At the r2SCAN meta-GGA level, hexagonal Hf₄AuC₂As [P6̄m2] shows a volume-normalized absorption cross section of a small nanosphere in water (400–700 nm) of 17 μm²/μm³ and a volume-normalized absorption cross section of a small nanosphere in water (700–1350 nm) of 5.9 μm²/μm³. At the r2SCAN meta-GGA level, tetragonal Zr₄CoBi₂ [I4/mcm] shows a volume-normalized absorption cross section of a small nanosphere in water (400–700 nm) of 13 μm²/μm³ and a volume-normalized absorption cross section of a small nanosphere in water (700–1350 nm) of 4.6 μm²/μm³. At the r2SCAN meta-GGA level, cubic NiPtCuIn [F4̄3m] shows a volume-normalized absorption cross section of a small nanosphere in water (400–700 nm) of 23 μm²/μm³ and a volume-normalized absorption cross section of a small nanosphere in water (700–1350 nm) of 6.3 μm²/μm³. According to r2SCAN+rVV10, rhombohedral Ba₈RhPt₃ [R3̄m] has a volume-normalized absorption cross section of a small nanosphere in water (400–700 nm) of 27 μm²/μm³ and a volume-normalized absorption cross section of a small nanosphere in water (700–1350 nm) of 12 μm²/μm³. According to r2SCAN meta-GGA, hexagonal Sc₆RhTe₂ [P6̄2m] has a volume-normalized absorption cross section of a small nanosphere in water (400–700 nm) of 19 μm²/μm³ and a volume-normalized absorption cross section of a small nanosphere in water (700–1350 nm) of 6.1 μm²/μm³. According to r2SCAN meta-GGA, tetragonal Mn₆GeSi [P4/mmm] has a volume-normalized absorption cross section of a small nanosphere in water (400–700 nm) of 12 μm²/μm³ and a volume-normalized absorption cross section of a small nanosphere in water (700–1350 nm) of 4.3 μm²/μm³. At the r2SCAN meta-GGA level, tetragonal La₂NiPd₃Sn₄ [P4̄m2] shows a volume-normalized absorption cross section of a small nanosphere in water (400–700 nm) of 23 μm²/μm³ and a volume-normalized absorption cross section of a small nanosphere in water (700–1350 nm) of 7.5 μm²/μm³. At the r2SCAN meta-GGA level, hexagonal RhAl₆Si₂ [P6̄2m] shows a volume-normalized absorption cross section of a small nanosphere in water (400–700 nm) of 6.6 μm²/μm³ and a volume-normalized absorption cross section of a small nanosphere in water (700–1350 nm) of 3.2 μm²/μm³. At the r2SCAN meta-GGA level, TaRh3Zn2 [P4/mmm] shows a volume-normalized absorption cross section of a small nanosphere in water (400–700 nm) of 12 μm²/μm³ and a volume-normalized absorption cross section of a small nanosphere in water (700–1350 nm) of 4.9 μm²/μm³. According to r2SCAN meta-GGA, YNiGa [Pnma] has a volume-normalized absorption cross section of a small nanosphere in water (400–700 nm) of 20 μm²/μm³ and a volume-normalized absorption cross section of a small nanosphere in water (700–1350 nm) of 6.1 μm²/μm³. According to r2SCAN meta-GGA, tetragonal Ag₄Au₄Te [I4/mmm] has a volume-normalized absorption cross section of a small nanosphere in water (400–700 nm) of 20 μm²/μm³ and a volume-normalized absorption cross section of a small nanosphere in water (700–1350 nm) of 4.2 μm²/μm³. At the r2SCAN+rVV10 level, La2NiSb2 [P63/mmc] shows a volume-normalized absorption cross section of a small nanosphere in water (400–700 nm) of 14 μm²/μm³ and a volume-normalized absorption cross section of a small nanosphere in water (700–1350 nm) of 4.8 μm²/μm³.